First-principles data

## LaMgAuP<sub>2</sub> (lanthanum magnesium gold phosphide) (space group P3m1, No. 156)
r2SCAN+SOC results
remark: The undoped crystal's own electrons and holes change the coefficient by 10 μV/K or more up to 10¹⁸ per cm³ at 600 K and up to 10¹⁹ at 900 K, and the second set's often at heavier doping and lower temperature too. Those values hang on the gap, and on giving electrons and holes the same relaxation time. r2SCAN usually makes a gap too narrow. HSE06 gives these bands a gap of 0.81 eV
undoped carriers of each sign (300 K): 4.5e+14 per cm³
undoped carriers of each sign (600 K): 3.2e+17 per cm³
undoped carriers of each sign (900 K): 3.9e+18 per cm³

## Cr-Pd-Ag compound CrPd<sub>2</sub>Ag (space group P4/mmm, No. 123), at a pressure of 8 GPa
rVV10 results
volume: 15 Å³ per atom

## Pnnm In<sub>4</sub>Se<sub>3</sub>(010) grown on I-4 ZnAl<sub>2</sub>Te<sub>4</sub>(100)
r2SCAN+rVV10 results
work of separation: 0.115 J/m²
shortest distance across: 3.22 Å
interface dipole: 0.829 eV

## LaCrF<sub>6</sub> (lanthanum chromium fluoride) (space group Fm-3m, No. 225)
hybrid DFT (HSE06) results
sizes of the largest moments within atomic spheres (Cr): 2.43 μB

## NaBaP (sodium barium phosphide) (space group P-62m, No. 189)
r2SCAN+rVV10 and r2SCAN results
mean longitudinal polar phonon: 31 meV

## zirconium silicate (space group I4<sub>1</sub>/amd, No. 141), defect pair of the O vacancy and a H interstitial defect (V<sub>O</sub>–H<sub>i</sub>)
hybrid DFT (HSE06) results
remark: the atom fills the vacancy
net spin moment (charge +1): 0 μB

## Pd-Cu-Zn compound Pd<sub>6</sub>Cu<sub>2</sub>Zn (space group Fmmm, No. 69)
DFT (r2SCAN) results
resistivity times mean free path along worst axis: 12.1 ×10⁻¹⁶ Ω m²

## Pr3WO6(BO3) (space group P63), (11-20) surface, ending in Pr over Pr and 2 O
DFT (r2SCAN) results
remark: 4f levels left out
filled surface states above valence top: 0.18 eV
tensile surface stress averaged over directions: 0.3 N/m

## Ag-Sn-Bi compound AgSnBi (space group F-43m, No. 216)
DFT (r2SCAN) results
remark: doubtful: the k-mesh, or the interpolation on it, may be too coarse
density of states within about 0.4 eV of the Fermi level: 0.457 states/eV per atom

## RbY(SeO3)Cl2 (space group P-1), holes
r2SCAN+SOC results
remark: The holes are so heavy that they may hop rather than move in bands, which the calculation assumes
highest power factor over relaxation time (300 K): 5.5 ×10¹⁰ W/(m K² s)
highest power factor over relaxation time (600 K): 7.2 ×10¹⁰ W/(m K² s)
highest power factor over relaxation time (900 K): 7.8 ×10¹⁰ W/(m K² s)

## Sr<sub>3</sub>Mg<sub>2</sub>Cu<sub>2</sub>As<sub>4</sub> (strontium magnesium copper arsenide) (space group P-3m1, No. 164), Li on the Mg site (Li<sub>Mg</sub>)
r2SCAN with HSE06 band edges results
transition level above valence band (0/-1): 0.02 eV
transition level below conduction band (0/-1): 0.98 eV

## La<sub>2</sub>Ir<sub>4</sub>GaAs<sub>3</sub> (lanthanum iridium gallium arsenide) (space group P-4m2, No. 115)
DFT (r2SCAN) results
states at the Fermi level per eV per atom of its element (As 4p): 0.26

## TiVC<sub>2</sub> (titanium vanadium carbide) (space group Pmmn, No. 59)
DFT (r2SCAN) results
shear modulus: 212 GPa
Young's modulus: 512 GPa

## La-Co-Ru compound LaCo<sub>2</sub>Ru (space group R-3m, No. 166)
DFT (r2SCAN) results
permittivity at 633 nm (ε1): 2.7
permittivity at 633 nm (ε2): 29

## Li<sub>2</sub>TlAsS<sub>4</sub> (100) (space group I-42m, No. 121), 6.6-Å-thick slab
HSE12+SOC results
surface electron affinity: 3.5 eV

## TiV3C2Ge2 (space group P3m1), neutral V vacancy (site 3 of 3), 32-atom cell, from the pure elements
DFT (r2SCAN) results
formation energy: 3.3 eV

## Cd5Se4Te (space group I4/mmm)
DFT-PBEsol results
bulk modulus: 67 GPa

## InSiS<sub>3</sub> (0001) (space group P-31m, No. 162)
r2SCAN+rVV10 results
surface energy: 0.1 J/m²

## LiPt<sub>3</sub>B (lithium platinum boride) (space group P-62m, No. 189)
DFT (r2SCAN) results
mean Bader basin volume (Li): 3.6 Å³
mean Bader basin volume (Pt): 19.8 Å³
mean Bader basin volume (B): 5.8 Å³

## Ba<sub>2</sub>AuAs (barium gold arsenide) (space group Fm-3m, No. 225), evaluated at temperature T = 300 K
r2SCAN+rVV10 results
cubic forces at classical thermal displacements percent of harmonic: 23
four phonon percent of heat carrying phonons scattering: 14
tunnelling percent of conductivity: 8

## RaGdAgS<sub>3</sub> (radium gadolinium silver sulfide) (space group C2/m, No. 12)
r2SCAN+rVV10 results
energy above hull: 16 meV/atom
cohesive energy: 4.89 eV/atom
density: 6.35 g/cm³

## Sr<sub>2</sub>TeF<sub>2</sub> (space group I4/mmm, No. 139), Eu on the Sr site (Eu<sub>Sr</sub>), at the defect's most favorable μ limit
r2SCAN with HSE06 band edges results
formation energy with Fermi level at valence band top (charge +1): -0.40 eV
formation energy with Fermi level at valence band top (charge 0): 0.11 eV
formation energy with Fermi level at valence band top (charge -1): 3.40 eV

## strontium metaborate (space group Pbcn, No. 60)
DFT (r2SCAN) results
lattice thermal conductivity along a at 300 K by the Boltzmann equation in r2SCAN: 2.23 W/(m K)
lattice thermal conductivity along b at 300 K by the Boltzmann equation in r2SCAN: 9.22 W/(m K)
lattice thermal conductivity along c at 300 K by the Boltzmann equation in r2SCAN: 2.19 W/(m K)
free path beyond which half of the heat is carried at 300 K by the Boltzmann equation in r2SCAN: 6.6 nm
mean lattice thermal conductivity with one isotope of each element at 300 K by the Boltzmann equation in r2SCAN: 4.82 W/(m K)
share of the heat-carrying phonons' scattering that is by four-phonon collisions at 300 K by the Boltzmann equation in r2SCAN: 23.5 %

## BaRuIrO<sub>6</sub> (barium ruthenium iridium oxide) (space group P312, No. 149)
DFT (r2SCAN) results
energy above hull: 14 meV/atom
cohesive energy: 5.15 eV/atom
density: 6.46 g/cm³
formation energy with spin-orbit coupling: -1.544 eV/atom

## film of Ru<sub>3</sub>Ta on a-SiO<sub>2</sub>
DFT (r2SCAN) results
remark: a learned potential made the glass
effective work function: 4.343 eV
work function of the parted electrode: 4.327 eV
unrelaxed work of separation: 1.329 J/m²

## Cd-In compound CdIn (space group I4<sub>1</sub>md, No. 109)
DFT (r2SCAN) results
ratio of the second-greatest to the greatest of the three principal plasma energies: 1
share of sunlight that a flat surface absorbs: 16 %
transmittance of daylight through a film 10 nm thick: 14 %
plasmonic quality −ε1/ε2 at 633 nm: 1.54
reflectance at 633 nm: 85 %
contrast of the reflectance between polarisations at 633 nm: 4 points

## Hf<sub>4</sub>NSe<sub>5</sub> (space group C2/m, No. 12)
DFT (r2SCAN) results
mean Bader charge (Hf): 1.88 e
mean Bader charge (N): -2.06 e
mean Bader charge (Se): -1.09 e

## iron telluride (space group P6<sub>3</sub>/mmc, No. 194), at the lattice parameters of PdTe
DFT (r2SCAN) results
density of states within about 0.2 eV of the Fermi level: 1.816 states/eV per atom
mean Fermi velocity: 1.810 10⁵ m/s
spin polarisation near the Fermi level: -68.04 %
largest spin moment on one atom: 3.151 μB
lab value: unstrained FeTe (P4/nmm): ordered moment = 2 μB (for Fe)

## 36H-silicon carbide (space group P3m1, No. 156), -2.25% equibiaxial strain in (0001), other strain components zero
GFN1-xTB (tight binding) results
computed band gap: 2.1 eV
lab value: unstrained SiC (4H, P63mc): band gap = 3.2 eV (indirect)

## Mo4GaSnC2 (space group P-6m2)
DFT (r2SCAN) results
mean Bader basin volume (Mo): 13.9 Å³
mean Bader basin volume (Ga): 16.6 Å³
mean Bader basin volume (Sn): 20.8 Å³
mean Bader basin volume (C): 9.4 Å³

## Mg<sub>2</sub>Cd<sub>3</sub>Se<sub>5</sub> (magnesium cadmium selenide) (space group R-3m, No. 166)
r2SCAN+D4 results
computed band gap: 0.8 eV

## Tl<sub>2</sub>Pb<sub>3</sub>Br<sub>8</sub> (thallium lead bromide) (space group C2/m, No. 12)
r2SCAN+rVV10 shifted to the HSE06 gap results
refractive index at 589 nm (along b): 2.18
refractive index at 589 nm (at 29° from c): 2.19
refractive index at 589 nm (at 47° from a): 2.24